Compound; Space group; Functional; Result
KUTaS6; P312; r2SCAN+rVV10 shifted to the HSE06 gap; "index of refraction at 589 nm for light polarized perpendicular to the c-axis 3.74; refractive index for 589 nm light polarised parallel to the c-axis 2.60"
Sr2SmSbO6; P21/c; r2SCAN shifted to the HSE06 gap; "n(589 nm) nearly ⊥ ab 1.90; refractive index nb at 589 nm 1.91; 589 nm refractive index along an indicatrix axis inclined at 8° to a 1.91"
CsNaHg2Br6; R-3; r2SCAN+rVV10 shifted to the HSE06 gap; "index of refraction at 589 nm for light polarized perpendicular to the c-axis 1.92; refractive index for 589 nm light polarised parallel to the c-axis 1.89"
Rb3KSb2O5; Cm; r2SCAN shifted to the HSE06 gap; "589 nm refractive index along an indicatrix axis inclined at 19° to a 1.76; refractive index nb at 589 nm 1.84; refractive index at 26° from [001] at a wavelength of 589 nm 1.84"